DFT results

formula & symmetry & method & result \\
\hline
ZnSnO3 & I4/mcm & rigid-ion Morse (force field) & cell volume (Z = 4) 239.1 Å³; volume per atom 11.96 Å³ \\
TiTa$_{2}$WN$_{4}$ & P3m1, No. 156 & PET-OMat-S (machine-learned potential) & cell volume 84.29 Å³; number of atoms in the cell 8 \\
V$_{3}$Pd$_{2}$C$_{2}$ & R$\bar{3}$m, No. 166 & r²SCAN & cell volume (hexagonal axes) 241.7 Å³; number of atoms in the cell 21 \\
LaTaO4 & Cmc21 & r2SCAN+rVV10 & cell volume (Z = 4) 324.2 Å³ \\
Ti$_{2}$S$_{3}$Se & Pm, No. 6 & r2SCAN+D3(BJ) & cell volume 118.6 Å³; number of atoms in the cell 6; volume per atom 19.76 Å³ \\
Tm$_{2}$Mo$_{2}$C$_{3}$ & C2/m, No. 12 & r²SCAN & cell volume 200.5 Å³; number of atoms in the cell 14 \\
CdHg$_{5}$Te$_{6}$ & P31m, No. 157 & MACE-MPA-0 (machine-learned potential) & cell volume 444.0 Å³; number of formula units Z 1 \\
magnesium silicon phosphide (MgSiP$_{2}$) & Pna2$_{1}$, No. 33 & r²SCAN & cell volume (Z = 4) 335.6 Å³ \\
V3FeO4F4 & Ama2 & PBE+U & cell volume 556.3 Å³; number of atoms in the cell 48 \\
ScCo2Sn & P4/mmm & r²SCAN & cell volume 299.4 Å³; number of formula units Z 5 \\
Y$_{4}$SiPTeSe & P2/m, No. 10 & SevenNet-0 (machine-learned potential) & cell volume (Z = 1) 205.7 Å³ \\
NbTa$_{3}$Se$_{8}$ & C2/m, No. 12 & PET-OMat-S (machine-learned potential) & cell volume 546.5 Å³; number of atoms in the cell 24 \\
TiSiN$_{2}$O & Cc, No. 9 & GGA-PBEsol & cell volume 282.3 Å³; number of formula units Z 4 \\
In$_{3}$Al$_{2}$As$_{3}$P$_{2}$ & Cm, No. 8 & PET-OMAD-S (machine-learned potential) & cell volume (20 atoms) 496.1 Å³ \\
Li$_{6}$GaAl(O$_{2}$)$_{8}$ & C2/m, No. 12 & r²SCAN & cell volume 416.6 Å³; number of formula units Z 2 \\
magnesium selenide (MgSe) & P4/nmm, No. 129 & r2SCAN+D3(BJ) & cell volume 93.44 Å³; number of formula units Z 2 \\